First-principles data

* La3YGe2C in Immm, No. 71: DFT (r2SCAN) wavelength of the dip in reflectivity 420 nm, dip reflectivity R_dip 38 %
* Sc2Ru2Al in Immm, No. 71: DFT (r2SCAN) wavelength of the dip in reflectivity 410 nm, dip reflectivity R_dip 50 %